First-principles data

r2SCAN+SOC gives hexagonal SmCuPb intermetallic (P6_3mc) (remark: The undoped crystal's own electrons and holes change the coefficient by 10 μV/K or more up to 10²⁰ per cm³ at 300 K, up to 10²⁰ at 600 K and up to 10²¹ at 900 K, and the second set's often at heavier doping and lower temperature too. Those values, of which some even have their sign reversed, hang on the overlap, and on giving electrons and holes the same relaxation time. r2SCAN can close a real gap. In the DFT code and without spin-orbit coupling, HSE06 gives these bands no gap) a undoped conductivity over relaxation time (300 K) of 56 ×10¹⁸ per Ω m s, a undoped conductivity over relaxation time (600 K) of 57 ×10¹⁸ per Ω m s and a undoped conductivity over relaxation time (900 K) of 59 ×10¹⁸ per Ω m s.
r2SCAN meta-GGA gives MgRuTaO6 (P42nm) a Neel temperature of 115 K, a mean field temperature of 156 K, a Curie Weiss temperature of -147 K, a magnon bandwidth of 30 meV and a fastest magnon speed of 12 km/s.
r2SCAN+rVV10 gives beta-AgI (P6_3mc) a bulk modulus of 32 GPa. Measurements on it find a bulk modulus of 24 GPa (β).
HSE06 hybrid DFT gives rhombohedral Pb3MgS2Se2 (R-3m) an energy of formation of -0.8 eV/atom.